Computed values

Calculations on Al5K2O16Sb3 (space group P1, #1) with DFT (r2SCAN) yield a total spin moment per formula unit of 0.00 μB.
With r²SCAN+rVV10, we obtain for Br2Cl2Pa (space group Cmmm, #65) a total spin moment per formula unit of 0.00 μB.
Calculations on Sr4Ir2CoPt (space group Pm) with vdW-DF2 (remark: another spin order may be lower) yield a total spin moment per formula unit of 1.63 μB.
Calculations on AlInO2 (space group R-3m, #166) with r²SCAN+rVV10 yield a total spin moment per formula unit of 0.00 μB.
Calculations on Sc3TlB (space group Pm-3m) with DFT (r2SCAN) yield a total spin moment per formula unit of 0.00 μB.
Calculations on CoGe2 (space group I4/mcm) with DFT (r2SCAN) (remark: the magnetic order is undecided) yield a total spin moment per formula unit of 0.00 μB.
Calculations on Ca2MgPt2 (space group Immm, #71) with DFT (r2SCAN) yield a total spin moment per formula unit of 0.00 μB.
Calculations on LaCr2Si2 (space group I4/mmm) with DFT (PBEsol) (remark: not the ground state; doubtful) yield a total spin moment per formula unit of 4.12 μB.
With DFT (r2SCAN), we obtain for La2LiS3 (space group C2/m, #12) a total spin moment per formula unit of 0.00 μB.
Calculations on Fe2CdSi (space group P4/mmm) with r²SCAN+SOC (remark: another spin order may be lower) yield a total spin moment per formula unit of 3.76 μB.
Calculations on half-Heusler TiRuSb (space group F-43m) with DFT (r2SCAN) yield a total spin moment per formula unit of 0.86 μB.
With hybrid DFT (HSE06), we obtain for AuGeSiP3 (space group Cm) a total spin moment per formula unit of 0.00 μB.
With DFT (r2SCAN), we obtain for SrLa2Pt (space group R-3m) a total spin moment per formula unit of 0.46 μB.
Calculations on Al2NiPd (space group P4/mmm, #123) with DFT (r2SCAN) yield a total spin moment per formula unit of 0.00 μB.
With DFT (r2SCAN), we obtain for NiCuSb2 (space group Pnnm) a total spin moment per formula unit of 0.00 μB.
Calculations on β-Ga2O3 (space group C2/m, #12) with DFT (r2SCAN) yield a total spin moment per formula unit of 0.00 μB.
Calculations on AgSnTb (space group P63mc, #186) with DFT (r2SCAN) (remark: 4f moments left out) yield a total spin moment per formula unit of 0.00 μB.
Calculations on BaCrO2 (space group P4/mmm) with DFT (r2SCAN) yield a total spin moment per formula unit of 0.00 μB.
Calculations on Bi12Sc11InO48 (space group C2) with r²SCANh yield a total spin moment per formula unit of 0.00 μB.
Calculations on Ge2Se5Tl2 (space group C2/c, #15) with r²SCAN+rVV10 yield a total spin moment per formula unit of 0.00 μB.
Calculations on Ca2NiO4 (space group I4/mmm, #139) with r²SCAN+U yield a total spin moment per formula unit of 0.00 μB.
Calculations on LiNi3O4 (space group Immm, #71) with r²SCAN+U yield a total spin moment per formula unit of 1.00 μB.
With optB86b-vdW, we obtain for Cr2Se4Zn (space group Fd-3m, #227) a total spin moment per formula unit of 6.00 μB.
With DFT (r2SCAN), we obtain for AgPt3Sc4 (space group R-3m, #166) a total spin moment per formula unit of 0.00 μB.